When tetragonal RbCaH₂F (P4/mmm, tetragonal) is calculated with PET-MAD-S 1.6 (machine-learned potential), the lowest Γ-point phonon frequency excluding acoustic modes (imaginary reported as negative) is 72.50 cm^-1. When triclinic HHgCl₃ (P-1, triclinic) (3 GPa) is calculated with PET-MAD-S 1.6+D3(BJ) (machine-learned potential), the lowest Γ-point phonon frequency excluding acoustic modes (imaginary reported as negative) is 24.77 cm^-1. We ran LDA on monoclinic In₂Pb (C2/m, monoclinic) and found that its lowest Γ-point phonon frequency excluding acoustic modes (imaginary reported as negative) is 36.61 cm^-1. We ran PBEsol on orthorhombic CaAuLi (Imm2, orthorhombic) (6 GPa) and found that its lowest Γ-point phonon frequency excluding acoustic modes (imaginary reported as negative) is 57.42 cm^-1. When tetragonal Cd₄ZnSeTe₄ (I-4m2, tetragonal) (ε_biax = -1.5% in the (001) plane) is calculated with PET-MAD-S 1.6 (machine-learned potential), the lowest Γ-point phonon frequency excluding acoustic modes (imaginary reported as negative) is 29.94 cm^-1. We ran LDA on β-indium(II) selenide and found that its lowest Γ-point phonon frequency excluding acoustic modes (imaginary reported as negative) is 15.50 cm^-1. We ran r2SCAN+D3(BJ) on tetragonal CuH₂N (P-42₁m, tetragonal) and found that its lowest Γ-point phonon frequency excluding acoustic modes (imaginary reported as negative) is -297.3 cm^-1. When trigonal ordered AlAs₀.₇₅Sb₀.₂₅ (P3m1, trigonal) is calculated with SG4, the lowest Γ-point phonon frequency excluding acoustic modes (imaginary reported as negative) is 41.33 cm^-1.